Calculated properties

## C3H9N3O2 (P2_12_12_1)
r²SCAN+rVV10 results
E above hull: 83 meV atom⁻¹
E_coh: 4.25 eV atom⁻¹
crystallographic density Dx: 1.48 g/cm^3

## dirubidium trisulfide (Rb2S3) (Cmc2_1)
r²SCAN+rVV10 results
E above hull: 0.0 meV atom⁻¹
E_coh: 3.15 eV atom⁻¹
crystallographic density Dx: 3.01 g/cm^3
observed: density 2.68 g/cm³

## Ru3Ti2As2 (R3m)
r2SCAN results
E above hull: 29 meV atom⁻¹
E_coh: 5.54 eV atom⁻¹
crystallographic density Dx: 8.66 g/cm^3

## Np3KO9 (P1)
r²SCAN+U results
E above hull: 55 meV atom⁻¹
crystallographic density Dx: 6.38 g/cm^3